Computed values

Within r2SCAN, Si4TiV9W2 (No. 115) is found to have a r2SCAN logarithmically averaged phonon energy ħω_log of 24.3 meV, a clean-limit London penetration depth (r2SCAN) of 111 nm, a clean-limit coherence length (r2SCAN) of 8 nm, a r2SCAN superconducting gap anisotropy on the Fermi surface of 34 % and a λ⟨ω²⟩ (r2SCAN) of 647 meV².